DFT results

Q: What does HSE06 give for Cl1 F1 H1 Na3 [C2/m]?
A: The mean nearest-neighbour (NN) distance of fluorine for a coordination number of 6 is 2.490 Å and the mean nearest-neighbour (NN) distance of chlorine for a coordination number of 6 is 2.691 Å.